Computed values

r2SCAN+U run on Fe2OF2 (C2/c, No. 15) finished: bulk modulus = 113 GPa
DFT-r2SCAN run on ZnBe2N2 (R-3m) finished: bulk modulus = 171 GPa